First-principles data

LaH2Br in R-3m was studied in HSE06+D3, where its density equals 4.902 g/cm³, its nearest-neighbor distance averaged over all atoms equals 2.523 Å, its lattice parameter along the a axis equals 4.020 Å and its mean distance between the H site and its first-shell neighbors equals 2.492 Å.

Within r²SCAN, Zr5InPb3 in P6_3/mcm is found to have an ω_max of 230 cm⁻¹, a mean phonon frequency of 128 cm⁻¹, a Debye temperature ΘD based on the mean phonon frequency ⟨ω⟩ of 246 K, a width of the largest phonon bandgap of 0 cm⁻¹, a zero-point energy of 23.9 meV per atom and a cv at 298 K of 0.182 J/(g K).